| Crystal | Space group | System | Theory | Remark | Result |
|---|---|---|---|---|---|
| MnPd6Sb | P4/mmm | - | r²SCAN | - | Vzz(Mn) -0.87 ×10²¹ V/m²; manganese electric field gradient (EFG) asymmetry parameter 0.24; abs(CQ) for Mn 6.98 MHz; max. NQR freq. (Mn) 2.07 MHz; Vzz(Sb) -0.18 ×10²¹ V/m²; antimony electric field gradient (EFG) asymmetry parameter 0.29 |
| FrLiMgSe2 | I-4m2 | - | r²SCAN+rVV10 | - | calculated bandgap energy 3.21 eV |
| monoclinic CuIn5Se8 | C2, monoclinic | neutral In-site vacancy (V_In) (site 2 of 4), supercell size: 28 atoms, reference: pure elements | PBEsol | doubtful | ΔEf 3.19 eV |
| CuIn3P2Te2 | P-4m2 | Mg on In's site, site 1d at 0 0 0.5, in the growth that favours it most | r²SCAN+rVV10 with HSE06 band edges | - | formation energy in the 0 charge state with the Fermi level at the valence band maximum 0.92 eV; formation energy in the -1 charge state with the Fermi level at the valence band maximum 0.96 eV |
| orthorhombic Pr4N2Te3 | Pnma, orthorhombic | (001)-oriented surface, terminated by Te over Pr, from the bulk band edges | HSE06 | 4f levels left out | surface IP 4.42 eV |
| a-HfO2-SiO2-Ta2O5 (molar ratio 59.6:34:6.4) | - | - | r²SCAN | a learned potential made the glass | ε(0) 11.491 |
| triclinic Ag2VO2(AsO4) | P-1, triclinic | - | r²SCAN | - | E_above_hull 1 meV/atom; E_coh per atom 4.45 eV/atom; density 5.56 g/cc |
| hexagonal Cs6K3GaSb4 | P63/mmc, hexagonal | - | r²SCAN+rVV10 | - | single-axis rms displacement u_rms (Cs, 298 K) 0.175 Å; single-axis rms displacement u_rms (K, 298 K) 0.170 Å; single-axis rms displacement u_rms (Ga, 298 K) 0.132 Å; single-axis rms displacement u_rms (Sb, 298 K) 0.143 Å |
| trigonal BaAl2Ti2O8 | P-3, trigonal | p-type carriers | HSE06 + SOC | - | highest power factor normalised by the relaxation time at room temperature 21 ×10¹⁰ W/(m K² s); highest power factor normalised by the relaxation time at 600 K 28 ×10¹⁰ W/(m K² s); highest power factor normalised by the relaxation time at 900 K 27 ×10¹⁰ W/(m K² s) |
| a-W53Y47 | - | - | r²SCAN | a learned potential made the glass | density 9.758 g/cc; average CN 12.177; mean bond length 3.197 Å; formation energy per atom 0.398 eV/atom |
| monoclinic BaCm2F8 | C2/m, monoclinic | - | r²SCAN | - | average Ba Bader charge 1.76 e; Bader partial charge averaged over Cm sites 2.34 e; average F Bader charge -0.80 e |
| tetragonal Ag2Cu2TiTe4 | I-42m, tetragonal | -0.75% (001) biaxial strain | PBEsol | - | wavenumber of the lowest-lying optical phonon at the Brillouin zone centre (negative if imaginary) 46.32 1/cm |
| Fm-3m Au(111) on I4/mmm SrO2(001) | - | - | r²SCAN+rVV10 | this method failed a lab check: work of separation | W_sep 0.661 J/m² |
| tetragonal ordered Hf0.5Ti1.5Mn | P4/mmm, tetragonal | - | r²SCAN | - | net magnetization 0.42 μB/atom |
| triclinic C21H14BrClN2 | P-1, triclinic | S substitutional on Cl (S_Cl), atomic chemical potentials pinned by the products of host decomposition | r²SCAN+rVV10 with HSE06 band edges | Its formation energy is below zero at every Fermi level, so either the crystal takes up this defect in bulk, or a competing phase that would limit it isn't listed | formation energy with the Fermi level at midgap -0.20 eV |
| tetragonal InO | I4/mmm, tetragonal | - | r²SCAN | - | me* (DOS) 0.18 mₑ; CB effective density of states at room temperature 1.9e+18 cm^-3; CB1–CB2 separation 3.69 eV; hole effective mass 0.34 mₑ; density-of-states mass md* for holes 1.4 mₑ; effective density of states in the valence band at room temperature 4.4e+19 cm^-3 |
| tetragonal Ni9CuGe2 | P4/mmm, tetragonal | - | r²SCAN | - | average Ni Bader charge -0.05 e; average Cu Bader charge 0.04 e; average Ge Bader charge 0.21 e |
| ferroelectric LiNbO3 | R3c | Cu on Nb's site | HSE06 | further charges may be stable | full width at half maximum of the emission band at room temperature for electron capture at charge -2 0.68 eV |
| monoclinic Tl2Cu2TiSe4 | C2/m, monoclinic | - | HSE06 | doubtful: it includes the strain energy of another functional's geometry | formation enthalpy -0.67 eV/atom |
| monoclinic KTbP4O12 | P21, monoclinic | - | HSE06 | 4f levels left out | calculated bandgap energy 7.42 eV |
| monoclinic Cu2Sb2S5 | C2/m, monoclinic | - | r²SCAN+rVV10 | - | elastic modulus c11 32.5 GPa; elastic modulus c12 23.0 GPa; elastic modulus c13 22.9 GPa; elastic modulus c22 84.2 GPa; elastic modulus c23 51.6 GPa; elastic modulus c33 95.8 GPa |
| trigonal silica(10-10) grown on λ-LaBO3(100) | - | - | r²SCAN+rVV10 | - | smallest cross-interface atomic separation 1.62 Å |
| trigonal Mo3TiC2Ge2 | P3m1, trigonal | - | HSE06 | doubtful | average DOS within approximately ±0.2 eV of the Fermi level 0.348 states/eV per atom |
| beta-NaFeO2-type ZnGeN2 | - | H interstitial (H_i) | HSE06 | - | ε(+/−) − Ev 3.08 eV; Ec − ε(+/−) 0.17 eV |